Computed values

Within PBEsol+SOC, Cu2SnO4 in C2/m (remark: another spin order may be lower) is found to have a total magnetic moment per formula unit of 1.99 μB.
CaRuO4 in I41/a, #88 was studied in MS-PBEl, where its total magnetic moment per formula unit equals 0.00 μB.
Within LDA, FeB2 in P6/mmm is found to have a total magnetic moment per formula unit of 0.00 μB.
Within r²SCAN, covellite copper(II) sulphide in P63/mmc, #194 is found to have a total magnetic moment per formula unit of 0.00 μB.
Within PBE, strontium manganese trioxide in P63/mmc, #194 (remark: not the ground state) is found to have a total magnetic moment per formula unit of 3.0 μB.
Sr5GeAs2 in P-1, #2 was studied in r²SCAN, where its total magnetic moment per formula unit equals 0.00 μB.
Within r²SCAN, Hf4Re5Be3 in P63/mmc, #194 is found to have a total magnetic moment per formula unit of 0.00 μB.
Within r²SCAN, KPdF3 in Pnma, #62 is found to have a total magnetic moment per formula unit of 2.0 μB.
Within LDA, NiAlS2 in I-42d, #122 (remark: another spin order may be lower) is found to have a total magnetic moment per formula unit of 0.92 μB.
Nb2Mn3Ge in R-3m, #166 was studied in PBEsol+SOC (remark: other calculations of this phase find no net moment), where its total magnetic moment per formula unit equals 3.1 μB.
Ca5PuN4 in C2/m, #12 was studied in r²SCAN, where its total magnetic moment per formula unit equals 0.00 μB.
Within r²SCAN+rVV10, CsRh3S4 in P6/mmm, #191 (remark: the magnetic order is undecided) is found to have a total magnetic moment per formula unit of 0.00 μB.
Within WC, VCu3 in Pm-3m (remark: another spin order may be lower) is found to have a total magnetic moment per formula unit of 2.98 μB.
VMn2AlO6 in R3, #146 was studied in r²SCAN (remark: not the ground state), where its total magnetic moment per formula unit equals 10.0 μB.
Within r²SCAN, Ru3Co4Rh in Pmm2 (remark: another spin order may be lower) is found to have a total magnetic moment per formula unit of 7.86 μB.
Mn4GeSe2 in P-3m1, #164 was studied in r²SCAN, where its total magnetic moment per formula unit equals 0.00 μB.